DFT results

LaZn2Al3 (P6/mmm) was studied in r²SCAN, where its unsigned quadrupole coupling constant (QCC) of Zn equals 10.8 MHz, its maximum zinc nuclear quadrupole resonance (NQR) frequency equals 3.25 MHz, its Vzz at the Al nucleus equals -0.64 ×10²¹ V/m², its EFG asymmetry (Al) equals 0.61, its unsigned quadrupole coupling constant (QCC) of Al equals 2.27 MHz and its maximum aluminum nuclear quadrupole resonance (NQR) frequency equals 0.639 MHz.
Ni4PdCu (C2/m) was studied in r²SCAN, where its unsigned quadrupole coupling constant (QCC) of Cu equals 5.84 MHz and its maximum copper nuclear quadrupole resonance (NQR) frequency equals 2.95 MHz.
CaLaTi2O6 (Pc) was studied in r²SCAN+U, where its unsigned quadrupole coupling constant (QCC) of La equals 51.0 MHz and its maximum lanthanum nuclear quadrupole resonance (NQR) frequency equals 10.6 MHz.
C8H10BrNO (P-1) was studied in r²SCAN+rVV10, where its unsigned quadrupole coupling constant (QCC) of N equals 1.19 MHz, its maximum nitrogen nuclear quadrupole resonance (NQR) frequency equals 0.920 MHz, its Vzz at the Br nucleus equals -4.57 ×10²¹ V/m², its EFG asymmetry (Br) equals 0.63, its unsigned quadrupole coupling constant (QCC) of Br equals 34.1 MHz and its maximum bromine nuclear quadrupole resonance (NQR) frequency equals 18.1 MHz.
Within r²SCAN, ScV2Fe9 (R-3m) is found to have an unsigned quadrupole coupling constant (QCC) of V of 0.981 MHz and a maximum vanadium nuclear quadrupole resonance (NQR) frequency of 0.210 MHz.
Within r²SCAN, ZrPdIn2 (Cmcm) is found to have an unsigned quadrupole coupling constant (QCC) of Pd of 67.2 MHz, a maximum palladium nuclear quadrupole resonance (NQR) frequency of 20.1 MHz, a Vzz at the In nucleus of 7.07 ×10²¹ V/m², an EFG asymmetry (In) of 0.40, an unsigned quadrupole coupling constant (QCC) of In of 132 MHz and a maximum indium nuclear quadrupole resonance (NQR) frequency of 21.7 MHz.
Within r²SCAN, RbLiScF5 (C2/c) is found to have an unsigned quadrupole coupling constant (QCC) of Li of 0.019 MHz, a maximum lithium nuclear quadrupole resonance (NQR) frequency of 0.011 MHz, a Vzz at the Sc nucleus of 2.11 ×10²¹ V/m², an EFG asymmetry (Sc) of 0.86, an unsigned quadrupole coupling constant (QCC) of Sc of 11.2 MHz and a maximum scandium nuclear quadrupole resonance (NQR) frequency of 2.21 MHz.
C13H10BrNO (P21) was studied in r²SCAN+rVV10, where its unsigned quadrupole coupling constant (QCC) of N equals 3.76 MHz, its maximum nitrogen nuclear quadrupole resonance (NQR) frequency equals 2.88 MHz, its Vzz at the Br nucleus equals 73.2 ×10²¹ V/m², its EFG asymmetry (Br) equals 0.08, its unsigned quadrupole coupling constant (QCC) of Br equals 546 MHz and its maximum bromine nuclear quadrupole resonance (NQR) frequency equals 273 MHz.